DFT results

Co2Ag3Cl8 (space group C2/m) by r2SCAN+U → cell volume V 613.1 Å³, number of formula units Z 2
GaNaF4 (space group I41/a) by r2SCAN0 → cell volume V (Z = 4) 288.0 Å³, volume per atom 12.00 Å³